Tl3Cu3Ta2S8 in C2, Tl vacancy, site 2a at 0 0 0, in the growth that favours it most; r2SCAN+rVV10 with HSE06 band edges; defect formation energy of the 0 charge state for EF at the valence band edge: 1.39 eV; defect formation energy of the -1 charge state for EF at the valence band edge: 1.45 eV
MgMo3S4 in P-1, Vac_Mo defect, 2i site at (0.46, 0.1, 0.77), under the growth conditions most favorable for the defect; r2SCAN with HSE06 band edges (remark: further charges may be stable); defect formation energy of the 0 charge state for EF at the valence band edge: 2.14 eV; defect formation energy of the -1 charge state for EF at the valence band edge: 2.96 eV; defect formation energy of the -2 charge state for EF at the valence band edge: 4.43 eV; defect formation energy of the -3 charge state for EF at the valence band edge: 6.32 eV
SrY2Si3O10 in P-1, Li_Sr defect, under the most favorable growth conditions for the defect; r2SCAN with HSE06 band edges (remark: further charges may be stable); defect formation energy of the 0 charge state for EF at the valence band edge: 1.87 eV; defect formation energy of the -1 charge state for EF at the valence band edge: 3.68 eV
Ba4Sn3O10 in I4/mmm, Sn on Ba's site, site 4e at 0 0 0.3, in the growth that favours it most; r2SCAN with HSE06 band edges (remark: further charges may be stable); defect formation energy of the +2 charge state for EF at the valence band edge: -2.37 eV; defect formation energy of the 0 charge state for EF at the valence band edge: 1.73 eV